{"formula": "CdSnSeBr2", "sg": "Cmcm", "xc": "derived from G0W0 with the Wannier-Mott model (from r2SCAN)", "computed absolute difference between the optical band gap and 3.1 eV [eV]": 0.08}